Calculated properties

crystal & space group & theory & conventional cell volume [Å³] & number of atoms in the cell & volume per atom [Å³] \\
\hline
Ga$_2$BiSb & No. 122 & rev-vdW-DF2 & 498.4 & 16 & 31.15 \\